DFT results

formula	symmetry	case	method	remark	result
In3Gd	Pm-3m, no. 221	-	DFT (r2SCAN)	-	largest sphere-integrated spin magnetic moment 7.22 μB
calcium copper arsenate hydroxide	P212121, no. 19	-	hybrid DFT (HSE06)	-	max. abs. magnetic moment per Cu atom (within atomic spheres) 0.76 μB
InPb2NaCl6	R3, no. 146	-	r2SCAN shifted to the HSE06 gap+SOC	-	static refractive index n(0) 2.05; ion-clamped dielectric constant 4.21; real refractive index (589 nm) 2.16; optical birefringence (λ → ∞) 0.010; Δn at 589 nm 0.012; Abbe coefficient 11
Mg7Ag5In	Imm2	-	DFT (r2SCAN)	-	principal component of the electric field gradient at the indium site -1.97 ×10²¹ V/m²; ηQ(In) 0.25; magnitude of e²qQ/h at the In site 36.7 MHz; highest In NQR frequency 6.09 MHz
Zn2GaAl3	P63/mmc	-	DFT (r2SCAN)	-	magnitude of e²qQ/h at the Ga site 11.6 MHz; highest Ga NQR frequency 5.80 MHz
NaH5P2O6	Cc, no. 9	(1 0 -1) facet	DFT (r2SCAN)	-	surface energy σ 0.28 J m⁻²
Fe3Ti2TaAs3	Amm2, no. 38	-	DFT-PBEsol	-	average volume per atom 13.2 Å^3/atom
KNaCmNbO5	P4/nmm, no. 129	-	r2SCAN shifted to the HSE06 gap	-	static refractive index n(0) 1.90; ion-clamped dielectric constant 3.61; real refractive index (589 nm) 1.93; optical birefringence (λ → ∞) 0.016; Δn at 589 nm 0.020; Abbe coefficient 37
IrCaCsCl6	P312, no. 149	-	r2SCAN+rVV10	-	enthalpy of formation -1.77 eV atom⁻¹
beryllium sulfide	P42/mnm, no. 136	-	DFT (r2SCAN)	-	CBM effective mass 0.47 m_e
Na2SbAsSe4	P-1, no. 2	-	at 0 K, the Pockels tensor	-	largest clamped electro-optic coefficient 0.00 pm/V; maximum clamped electro-optic figure of merit n³r/ε (ε along the field) 0.00 pm/V; maximum clamped electro-optic figure of merit n³r 0.00 pm/V
Cu4O3	I41/amd	P substituting for O (site 1 of 2), 1 in 12	DFT-PBEsol	doubtful: it relaxed to a cell whose proportions differ from the given one's by over 8%	ΔE_sub 2.59 eV
chromium nitride	Cmcm, no. 63	-	hybrid DFT (HSE06)	-	theoretical energy gap 2.46 eV
L12 InMg3	-	-	rev-vdW-DF2	-	wavenumber of the lowest-lying optical phonon at the Brillouin zone centre (negative if imaginary) 123.1 cm-1
RaCo2(PO4)2·H2O	C2	-	r2SCAN+U	-	oxygen 2p occupation number per atom 5.1; O 2p-band center vs. VBM (occupied states) -3.44 eV
Li2LaInO4	I-42m	-	hybrid DFT (HSE06)	-	theoretical direct gap Eg^dir 4.72 eV; theoretical band-gap energy (incl. SOC) 4.62 eV
InLaSe2	R3m, no. 160	-	mTASK	-	theoretical energy gap 2.44 eV
In2SrN2	P63/mmc, no. 194	-	DFT (r2SCAN)	-	max. phonon frequency 521 cm-1; highest zone-center longitudinal optical phonon frequency 515 cm-1; centroid of the phonon DOS 252 cm-1; Debye temperature ΘD based on the mean phonon frequency ⟨ω⟩ 483 K; widest phononic band gap 100 cm-1; ZPE 46.8 meV per atom
Cd3MgSeTe3	R3m, no. 160	-	DFT-PBEsol	-	CBM effective mass 0.08 m_e
VCo5	Cmmm	-	DFT-PBEsol	doubtful	wavenumber of the lowest-lying optical phonon at the Brillouin zone centre (negative if imaginary) 184.6 cm-1
Gd3Ga5O12	Ia-3d	-	DFT (r2SCAN)	-	magnitude of e²qQ/h at the O site 3.85 MHz; highest O NQR frequency 1.09 MHz
chalcopyrite beryllium silicon nitride	-	beryllium on the silicon site	r2SCAN with HSE06 band edges	-	unpaired electron number in the q = +1 state 1; unpaired electron number in the q = 0 state 0.00; unpaired electron number in the q = -1 state 1; unpaired electron number in the q = -2 state 0.00
AlB2N2P	P3m1, no. 156	-	OFR2	-	theoretical energy gap 0.90 eV
PdSn/GaN(000-1) Schottky junction	-	-	r2SCAN with HSE06 band edges	this method failed its lab check	barrier height ΦBn 1.68 eV; barrier height ΦBp 1.47 eV